Computed values

[DFT-r2SCAN] V2Cr2Al (R-3m, No. 166): second-order elastic constant C11 = 207 GPa, second-order elastic constant C12 = 52.0 GPa, second-order elastic constant C13 = 40.8 GPa, second-order elastic constant C33 = 210 GPa, second-order elastic constant C44 = 66.8 GPa, second-order elastic constant C14 = -1.3 GPa
[DFT-r2SCAN] AgSbAsO6 (C2/c): second-order elastic constant C11 = 293 GPa, second-order elastic constant C12 = 136 GPa, second-order elastic constant C13 = 61.1 GPa, second-order elastic constant C22 = 261 GPa, second-order elastic constant C23 = 46.5 GPa, second-order elastic constant C33 = 125 GPa
[DFT-r2SCAN] zinc-blende AlAs (F-43m): second-order elastic constant C11 = 117 GPa, second-order elastic constant C12 = 55.7 GPa, second-order elastic constant C44 = 58.4 GPa; vs observed: C11 = 119 GPa (zincblende, 298 K), C12 = 57.2 GPa (zinc blende, 300 K), C44 = 57 GPa (zincblende, 298 K)
[DFT-r2SCAN] ScTaCo2 (P4/mmm, No. 123): second-order elastic constant C11 = 248 GPa, second-order elastic constant C12 = 114 GPa, second-order elastic constant C13 = 89.1 GPa, second-order elastic constant C33 = 257 GPa, second-order elastic constant C44 = 83.1 GPa, second-order elastic constant C66 = 86.9 GPa